Calculated properties

Within r2SCAN+rVV10, In1 Sc1 Te3 Zn1 (space group Cmcm, orthorhombic) is found to have an absolute value of eQV_zz/h at the scandium nucleus of 8.64 MHz, a position of the highest-frequency peak in the scandium NQR spectrum of 1.80 MHz, a principal component of the electric field gradient at the indium site of -1.67 ×10²¹ V/m², a η$_Q$(In) of 0.08, an absolute value of eQV_zz/h at the indium nucleus of 31.2 MHz and a position of the highest-frequency peak in the indium NQR spectrum of 5.20 MHz. Within r2SCAN meta-GGA, Cu1 La1 Pd1 Y1 (space group Amm2, orthorhombic) is found to have an elastic stiffness constant C$_{11}$ of 95.7 GPa, an elastic stiffness constant C$_{12}$ of 54.9 GPa, an elastic stiffness constant C$_{13}$ of 61.1 GPa, an elastic stiffness constant C$_{22}$ of 88.3 GPa, an elastic stiffness constant C$_{23}$ of 55.7 GPa and an elastic stiffness constant C$_{33}$ of 88.8 GPa. B2 Hf1 Zr1 (space group Amm2, orthorhombic) was studied in r2SCAN+SOC (remark: doubtful: it includes the strain energy of another functional's geometry), where its HfB–ZrB mixing energy (Cmcm endmembers as reference) equals 4.337 meV per atom. Tm2CdS4 (space group Fd-3m) was studied in r2SCAN meta-GGA, where its ε(0) equals 12.9. Within r2SCAN meta-GGA, Cu1 Ni3 Pt1 (space group C2/m, monoclinic) is found to have a principal component of the electric field gradient at the copper site of -2.14 ×10²¹ V/m², a η$_Q$(Cu) of 0.16, an absolute value of eQV_zz/h at the copper nucleus of 11.4 MHz and a position of the highest-frequency peak in the copper NQR spectrum of 5.71 MHz. Within r2SCAN meta-GGA, Cr1 Ga1 Pt6 (space group P4/mmm, tetragonal) is found to have a log-log slope of magnetic moment versus volume of 0.85 and a modulus of hydrostatic compression of 238 GPa. Within r2SCAN+rVV10, Cl7 Pu3 Te1 (space group P3m1, trigonal) is found to have an energy above the convex hull of 133 meV per atom, a cohesive energy per atom of 4.29 eV/atom, a theoretical density of 4.85 g/cm3 and an E$_{form}$ (SOC) of -2.185 eV/atom. Within HSE12s, TiCu3 (space group Pm-3m) is found to have a N(E) within ~0.2 eV of E$_F$ of 0.562 states/eV per atom, a spin polarisation near the Fermi level of 31.19 % and a highest spin magnetic moment among all atomic sites of 1.588 μ_B. Zr3AlS (space group Cmcm) was studied in PET-OMAD-S (machine-learned potential) (remark: doubtful: it relaxed to a cell whose proportions differ from the given one's by over 8%), where its formation enthalpy equals -0.96 eV/atom. H1 O7 Rb1 S2 (space group P2$_1$/c, monoclinic) was studied in r2SCAN shifted to the HSE06 gap, where its lowest photon energy with direct absorption coefficient α$_{dir}$ ≥ 1 μm⁻¹ equals 8.48 eV, its computed blueshift of the absorption onset from the bandgap equals 1.01 eV, its lowest photon energy with direct absorption coefficient α$_{dir}$ ≥ 10 μm⁻¹ equals 9.09 eV, its α at 589 nm (direct transitions only) equals 0.00 per μm and its ideal PCE at 0.5 μm absorber thickness (direct transitions only) equals 0.0 %. Ge–As–S glass (21 at.% Ge, 21 at.% As and 58 at.% S) was studied in r2SCAN+rVV10 (remark: a learned potential made the glass), where its harmonic lattice specific heat C$_V$ at 500 K equals 0.482 kJ/(kg K) and its harmonic lattice specific heat C$_V$ at 600 K equals 0.488 kJ/(kg K). Within HSE06 hybrid DFT, Br6 In2 Li1 Pu1 (space group R$\bar{3}$, rhombohedral) is found to have a computed direct band gap of 2.91 eV.